First-principles data

The (11-20) surface of ErPdTl in P-62m (ending in 2 Er over Tl and, on the other side, ending in Er over 3 Pd) was studied in DFT (r2SCAN), where its mean surface energy γ equals 1.24 J/m² and its isotropic part of the mean tensile surface stress equals 0.3 N/m.
Within DFT (r2SCAN), Au₃Y₃Sb₄(100) surface in #220 (YAu termination above 2 Sb and, on the other side, 2 Sb termination above Y₂Au₂) is found to have a mean surface energy γ of 1.00 J/m², an energy of occupied surface states above the valence band maximum of 0.36 eV and an isotropic part of the mean tensile surface stress of 0.0 N/m.